r²SCAN run on Ba2Pt3RuO12 (No. 166) finished: field gradient Vzz (Ba) = -3.62 ×10²¹ V/m², field gradient's asymmetry (Ba) = 0.02, quadrupole coupling size (Ba) = 20.6 MHz, highest NQR line (Ba) = 10.3 MHz, field gradient Vzz (Ru) = -3.04 ×10²¹ V/m², field gradient's asymmetry (Ru) = 0.03
r²SCAN run on LaNiRh4Sn2 (R-3m) finished: field gradient Vzz (La) = -16.9 ×10²¹ V/m², field gradient's asymmetry (La) = 0.00, quadrupole coupling size (La) = 84.1 MHz, highest NQR line (La) = 18.0 MHz, field gradient Vzz (Ni) = 3.61 ×10²¹ V/m², field gradient's asymmetry (Ni) = 0.00
r²SCAN run on Ca3Pt4Ga4 (No. 217) finished: field gradient Vzz (Ca) = -6.08 ×10²¹ V/m², field gradient's asymmetry (Ca) = 0.00, quadrupole coupling size (Ca) = 6.00 MHz, highest NQR line (Ca) = 1.28 MHz, field gradient Vzz (Ga) = -11.5 ×10²¹ V/m², field gradient's asymmetry (Ga) = 0.00
r2SCAN+rVV10 run on Ba3Mg2Bi4 (No. 12) finished: field gradient Vzz (Mg) = -0.37 ×10²¹ V/m², field gradient's asymmetry (Mg) = 0.49, quadrupole coupling size (Mg) = 1.79 MHz, highest NQR line (Mg) = 0.515 MHz
r²SCAN run on HfZr12Al3 (No. 123) finished: field gradient Vzz (Hf) = -9.53 ×10²¹ V/m², field gradient's asymmetry (Hf) = 0.00, quadrupole coupling size (Hf) = 777 MHz, highest NQR line (Hf) = 166 MHz
r2SCAN+rVV10 run on Fr4HfSe4 (No. 121) finished: field gradient Vzz (Se) = 0.38 ×10²¹ V/m², field gradient's asymmetry (Se) = 0.59
r²SCAN run on CaHg2TeO6 (No. 148) finished: field gradient Vzz (Ca) = 0.35 ×10²¹ V/m², field gradient's asymmetry (Ca) = 0.00, quadrupole coupling size (Ca) = 0.348 MHz, highest NQR line (Ca) = 0.075 MHz, field gradient's asymmetry (Te) = 0.00
r²SCAN run on TiGa2Al (No. 139) finished: field gradient Vzz (Ti) = -1.19 ×10²¹ V/m², field gradient's asymmetry (Ti) = 0.00, quadrupole coupling size (Ti) = 7.10 MHz, highest NQR line (Ti) = 1.52 MHz, field gradient Vzz (Ga) = -4.46 ×10²¹ V/m², field gradient's asymmetry (Ga) = 0.00
r²SCAN run on CoRuAlSi (No. 47) finished: field gradient Vzz (Si) = -1.99 ×10²¹ V/m², field gradient's asymmetry (Si) = 0.06
r2SCAN+rVV10 run on HgBeTe2 (No. 33) finished: field gradient Vzz (Be) = 0.037 ×10²¹ V/m², field gradient's asymmetry (Be) = 0.14, quadrupole coupling size (Be) = 0.048 MHz, highest NQR line (Be) = 0.024 MHz
r2SCAN+rVV10 run on C5H6N10O (No. 2) finished: field gradient Vzz (O) = 20.1 ×10²¹ V/m², field gradient's asymmetry (O) = 0.47, quadrupole coupling size (O) = 12.5 MHz, highest NQR line (O) = 3.60 MHz
r²SCAN run on La3AlGe3 (Imm2) finished: field gradient Vzz (Al) = -0.79 ×10²¹ V/m², field gradient's asymmetry (Al) = 0.31, quadrupole coupling size (Al) = 2.81 MHz, highest NQR line (Al) = 0.829 MHz